Computed values

C3H6WN2O6 [P21/m] by r²SCAN → hole effective mass (harmonic mean over directions) 6.649 m_e
rhombohedral TaNbMo₂C₃ [R3m] by HSE06 → density of states within about 0.2 eV of the Fermi energy 0.381 states/eV per atom